| compound | symmetry | case | functional | calculated energy gap [eV] | lab value |
|---|---|---|---|---|---|
| ScN | P63mc | on the lattice of InN | WC | 2.8 | unstrained ScN (Fm-3m): band gap 0.9 eV |
| L12 ScPt3 | No. 221 | - | DFT-PBEsol | 0.0 | - |
| 3C-SiC | F-43m | at 9 GPa | DFT-PBEsol | 1.2 | SiC (3C, F-43m) at ambient pressure: band gap 2.2 eV (298 K) |
| Na3Sr(SO4)2F | No. 42 | - | DFT-PBEsol | 5.0 | - |
| Ba3SrTa2O9 | No. 164 | - | HSE06@PBE | 5.3 | - |
| theta-aluminum(III) oxide | - | - | DFT-HSE06 | 6.6 | band gap 7.4 eV (θ) |
| hcp rhenium | No. 194 | under 4 GPa pressure | DFT-PBEsol | 0.0 | Re (P63/mmc) at ambient pressure: band gap 0 eV (a metal, no gap) |
| YSc2InN4 | No. 25 | under biaxial strain of +2.4% in the (001) plane | GW (G0W0@PBE) | 1.4 | - |